Computed values

Formula; Space group; Theory; Result
Pd₃V₂S₈; #164; r2SCAN+rVV10; "bulk over shear modulus 2.09; longitudinal sound speed 2.96 km/s; transverse sound speed 1.60 km/s; mean sound speed 1.79 km/s; Debye temperature 189 K; minimum lattice thermal conductivity 0.43 W/(m K)"
InGe; #164; r2SCAN; "density 5.75 g/cm³; cohesive energy 3.07 eV/atom; states at Fermi level 0.16 per eV per atom"